Calculated properties

r2SCAN with HSE06's shift gives a-Ge₀.₁₈As₀.₃₂S₀.₅ (remark: a learned potential made the glass) a RI at 1550 nm of 2.530.
r2SCAN gives La2ScPt4Ga3 (P-4m2) a ΔE_f of -1.11 eV/atom.